DFT results

crystal & space group & theory & result \\
\hline
WRuO₄ & Cmmm, #65 & DFT (PBEsol) & unit cell volume (Z = 2) 128.9 Å³ \\
Ti₃Fe₅RuSi₃ & Imm2, #44 & DFT (r2SCAN) & unit cell volume 278.8 Å³; number of atoms in the cell 24 \\
Al₂S₂IBr & P1, #1 & rVV10 & unit cell volume 170.0 Å³; number of formula units Z 1 \\
RbCu₄S₃ & P4/mmm, #123 & PET-OMat-S (machine-learned potential) & unit cell volume (8 atoms) 146.1 Å³ \\
CdZnS2 & P3m1 & DFT (PBEsol) & unit cell volume (4 atoms) 87.28 Å³ \\
2H delafossite CuGaO₂ & - & PBEsol+U & unit cell volume 87.21 Å³; number of atoms in the cell 8 \\
Cs₃BeH₅ & I4/mcm, #140 & r²SCAN+rVV10 & unit cell volume (Z = 4) 746.3 Å³ \\
Ni8Ge3Si5 & Pm & DFT (PBEsol) & unit cell volume (16 atoms) 196.7 Å³; volume per atom 12.29 Å³ \\
high cristobalite (SiO₂) & - & hybrid DFT (HSE06) & unit cell volume 404.9 Å³; number of atoms in the cell 24; volume per atom 16.87 Å³ \\
TmFe₄Al₈ & I4/mmm, #139 & DFT (PBE) & unit cell volume (26 atoms) 376.7 Å³ \\
Sr₂Ir₂InSi & P4mm, #99 & DFT (r2SCAN) & unit cell volume (Z = 1) 146.0 Å³; volume per atom 24.33 Å³ \\
GaInN₂ & R3̄m, #166 & DFT (PBEsol) & unit cell volume (hexagonal axes) 131.8 Å³; number of formula units Z 3 \\
Nb₆Mn₄AgPd & I4/mmm, #139 & hybrid DFT (HSE06) & unit cell volume (Z = 2) 363.6 Å³; volume per atom 15.15 Å³ \\
KRbMg₂Bi₂ & P4mm, #99 & DFT (r2SCAN) & unit cell volume (6 atoms) 208.9 Å³ \\
Co₂HfGe₂ & I4/mmm, #139 & BEEF-vdW & unit cell volume (Z = 2) 145.8 Å³; volume per atom 14.58 Å³ \\
CsCl-type AuMg & - & PET-OMat-S (machine-learned potential) & unit cell volume (Z = 1) 36.09 Å³; volume per atom 18.04 Å³ \\
antifluorite Mg₂Ge & Fm3̄m, #225 & revPBE+D3(BJ) & unit cell volume 247.9 Å³; number of atoms in the cell 12; volume per atom 20.66 Å³ \\
Zr₄Ge₂CN & P3̄m1, #164 & DFT (PBEsol) & unit cell volume 126.4 Å³; number of formula units Z 1 \\
Ba₃FeO₅ & Fmmm, #69 & r²SCAN+U & unit cell volume (72 atoms) 1245 Å³ \\
alpha′-CoFe & - & DFT (PBEsol) & unit cell volume (2 atoms) 21.94 Å³; volume per atom 10.97 Å³ \\
Fe₅B₃ & I4/mcm, #140 & DFT (r2SCAN) & unit cell volume (Z = 4) 287.0 Å³ \\
LaLuCo₂Si₂ & Imma, #74 & HISS & unit cell volume (24 atoms) 442.4 Å³ \\
Pd₃Ni₃GeSi₅ & P4mm, #99 & DFT (r2SCAN) & unit cell volume (Z = 1) 157.0 Å³ \\
MgHf₂C & R3m, #160 & MS-B86bl & unit cell volume (hexagonal axes, Z = 3) 218.9 Å³ \\